PET-MAD-S 1.6+D3(BJ) (machine-learned potential) predicts that orthorhombic strontium difluoride in No. 26 has a unit cell volume of 101.6 Å³ and a number of formula units Z of 2.

GFN1-xTB (tight binding) gives rhombohedral B₅NP₂As₂ in No. 160 a unit cell volume (hexagonal axes, 30 atoms) of 338.0 Å³ and a volume per atom of 11.27 Å³.

HSE06 gives trigonal Rb₂KI₃ in No. 164 a unit cell volume of 297.5 Å³ and a number of atoms in the cell of 6.

PET-OMat-S (machine-learned potential) predicts that tetragonal HfTaAg in No. 129 has a unit cell volume of 114.8 Å³, a number of formula units Z of 2 and a volume per atom of 19.13 Å³.

r²SCAN+D3 gives orthorhombic Ag₂Nb(S₂)(P₂S₆) in No. 62 a unit cell volume of 2175 Å³ and a number of formula units Z of 8.

r²SCAN predicts that Li4As2O7 in P-1 has a unit cell volume of 301.6 Å³, a number of formula units Z of 2 and a volume per atom of 11.60 Å³.

MACE-MPA-0 (machine-learned potential) predicts that cubic ScSn₃N₄ in No. 221 has a unit cell volume (Z = 1) of 111.9 Å³ and a volume per atom of 13.98 Å³.

r²SCAN predicts that zinc blende ZnS has a unit cell volume of 156.5 Å³ and a number of atoms in the cell of 8.

PBEsol predicts that Mn2FeAl in P4/mmm has a unit cell volume of 46.23 Å³ and a number of atoms in the cell of 4.

r²SCAN+rVV10 predicts that monoclinic TlIrCl₆ in No. 5 has a unit cell volume (16 atoms) of 405.6 Å³.

r²SCAN predicts that orthorhombic CsCoScTe₃ in No. 63 has a unit cell volume (Z = 4) of 812.9 Å³.

r²SCAN predicts that orthorhombic Ra₂Sc₂O₅ in No. 55 has a unit cell volume of 295.9 Å³, a number of formula units Z of 2 and a volume per atom of 16.44 Å³.

SCAN predicts that cubic tripotassium bismuthide has a unit cell volume of 633.9 Å³ and a number of atoms in the cell of 16.

SevenNet-l3i5 (machine-learned potential) gives AuCO3 in R-3c a unit cell volume (hexagonal axes) of 382.0 Å³ and a number of atoms in the cell of 30.

vdW-DF3-opt2 gives trigonal La₄Te₃I₂ in No. 164 a unit cell volume (Z = 1) of 323.1 Å³ and a volume per atom of 35.90 Å³.

PBEsol gives Sn4PN7 in R3 a unit cell volume (hexagonal axes) of 439.7 Å³ and a number of formula units Z of 3.

r²SCAN predicts that tetragonal ZnGaAlGeN₄ in No. 82 has a unit cell volume (16 atoms) of 177.4 Å³.

PBEsol predicts that AgCu2Al in F-43m has a unit cell volume of 215.7 Å³ and a number of formula units Z of 4.

rev-vdW-DF2 predicts that trigonal Hf₂PtSe₄Te₂ in No. 156 has a unit cell volume (9 atoms) of 225.6 Å³ and a volume per atom of 25.07 Å³.

r²SCAN gives cubic NiAlP in No. 216 a unit cell volume (Z = 4) of 160.2 Å³.

r²SCAN predicts that YNi2Ga2C in P4/mmm has a unit cell volume (Z = 1) of 82.13 Å³ and a volume per atom of 13.69 Å³.

r²SCAN predicts that InGa3Sb2As2 in R3m has a unit cell volume (hexagonal axes) of 654.0 Å³ and a number of atoms in the cell of 24.

rev-vdW-DF2 gives rhombohedral Sn₂InN in No. 166 a unit cell volume (hexagonal axes, Z = 3) of 252.0 Å³.

SevenNet-0 (machine-learned potential) predicts that Ba2SrTi3O9 in Pm has a unit cell volume of 197.7 Å³ and a number of atoms in the cell of 15.

r²SCAN predicts that hexagonal LaHgCd in No. 191 has a unit cell volume of 160.5 Å³, a number of formula units Z of 2 and a volume per atom of 26.75 Å³.

PBEsol gives tetragonal InSbS₂ in No. 123 a unit cell volume (4 atoms) of 90.24 Å³ and a volume per atom of 22.56 Å³.

MS2 predicts that trigonal LiGeBiS₃ in No. 156 has a unit cell volume of 125.0 Å³ and a number of atoms in the cell of 6.

PBE gives tetragonal Hf₂ZrSnO₈ in No. 111 a unit cell volume (Z = 1) of 135.7 Å³.

PET-MAD-S 1.6 (machine-learned potential) predicts that tetragonal CSi₇ in No. 121 has a unit cell volume (16 atoms) of 274.0 Å³.

PET-MAD-S 1.6 (machine-learned potential) gives alpha-zinc pyrovanadate a unit cell volume of 578.1 Å³ and a number of formula units Z of 4.

PBEsol gives rhombohedral TaNb₅C₆ in No. 155 a unit cell volume (hexagonal axes) of 464.6 Å³ and a number of atoms in the cell of 36.

PBEsol gives monoclinic NbVMoO₈ in No. 8 a unit cell volume (Z = 2) of 293.8 Å³.